Simulation summary

At the r²SCAN level, YB12 on SiGe(001) shows a γ$_{int}$ of 1.47 J m⁻². According to r²SCAN, Zn on Si(001) has a γ$_{int}$ of 0.85 J m⁻². According to r²SCAN, NbO/Si (111) has a γ$_{int}$ of -0.74 J m⁻². At the r²SCAN level, CoSi/Si (001), with interfacial Te shows a γ$_{int}$ of 1.61 J m⁻². According to r²SCAN, Y$_{5}$Ge$_{3}$/Si (111) has a γ$_{int}$ of 0.160 J m⁻². According to r²SCAN, ZrZn$_{2}$/BP (001) has a γ$_{int}$ of 1.03 J m⁻². According to r²SCAN, ZrSi$_{2}$/F-terminated diamond (110) has a γ$_{int}$ of -3.16 J m⁻². At the r²SCAN level, ScPt on AlGaN2(10-10) shows a γ$_{int}$ of -0.20 J m⁻².